Calculated properties

When K2ZrTaO6 (Fm-3m) is calculated with HSE06, the volume of the unit cell (Z = 4) is 543.7 Å³.
We ran N12 on Ti5CuAl4 (P4/mmm) and found that its volume of the unit cell (10 atoms) is 155.0 Å³.
We ran r2SCAN on ZnHfF6 (C2/m) and found that its volume of the unit cell is 244.5 Å³, its number of atoms in the cell is 16 and its volume per atom is 15.28 Å³.
We ran PBEsol on TaNb2Si6 (C222) and found that its volume of the unit cell (Z = 2) is 258.4 Å³.
When spinel Sn3N4 (Fd-3m) is calculated with BLYP, the volume of the unit cell (56 atoms) is 795.8 Å³.
We ran vdW-DF-cx on TiVSi2 (Immm) and found that its volume of the unit cell is 109.6 Å³ and its number of atoms in the cell is 8.
We ran PET-OMAD-S (machine-learned potential) on InAl2Sn (Fm-3m) and found that its volume of the unit cell (16 atoms) is 345.1 Å³.
We ran PBE+D3(BJ) on KNbCl6 (F-43m) and found that its volume of the unit cell (Z = 4) is 943.6 Å³.
We ran r2SCAN on Sr3O(O2)2 (C2/m) and found that its volume of the unit cell (16 atoms) is 238.6 Å³.
When α-silver gallate is calculated with WC, the volume of the unit cell (hexagonal axes, Z = 3) is 145.3 Å³ and the volume per atom is 12.11 Å³.
We ran r2SCAN on Nb2Pt (I4/mcm) and found that its volume of the unit cell is 212.5 Å³ and its number of atoms in the cell is 12.
We ran r²SCAN+SOC on Ta3Ga (Pmmn) and found that its volume of the unit cell is 137.6 Å³, its number of atoms in the cell is 8 and its volume per atom is 17.20 Å³.
When ScNb2Mg (P4/mmm) is calculated with BEEF-vdW, the volume of the unit cell is 78.41 Å³ and the number of atoms in the cell is 4.
When ThTiCl8 (C2) is calculated with r²SCAN+rVV10, the volume of the unit cell (20 atoms) is 564.0 Å³ and the volume per atom is 28.20 Å³.
We ran PW91 on Mg3ZnO4 (Pm-3m) and found that its volume of the unit cell is 77.75 Å³ and its number of formula units Z is 1.
When PtAu4Ag4 (I4/mmm) is calculated with r2SCAN, the volume of the unit cell (Z = 2) is 308.0 Å³.
When AcLaTl2S4 (P2/m) is calculated with r2SCAN, the volume of the unit cell (Z = 1) is 243.6 Å³.
We ran r2SCAN on Y4MgSe5 (I4/m) and found that its volume of the unit cell is 466.6 Å³ and its number of atoms in the cell is 20.
We ran r²SCAN+rVV10 on Ba2SmInTe5 (Cmc2_1) and found that its volume of the unit cell (36 atoms) is 1318 Å³.
We ran r2SCAN on Ti8CN (Fm-3m) and found that its volume of the unit cell is 588.4 Å³, its number of atoms in the cell is 40 and its volume per atom is 14.71 Å³.
When A15 Nb3Ga is calculated with r2SCAN, the volume of the unit cell is 137.5 Å³ and the number of atoms in the cell is 8.
We ran r2SCAN on SrInClBr2 (P2_1/m) and found that its volume of the unit cell (Z = 2) is 345.2 Å³ and its volume per atom is 34.52 Å³.
We ran LDA on NaLiGa2Te4 (I-4) and found that its volume of the unit cell is 488.9 Å³ and its number of atoms in the cell is 16.
We ran r2SCAN on Pa2CH2 (P-3m1) and found that its volume of the unit cell is 68.50 Å³ and its number of atoms in the cell is 5.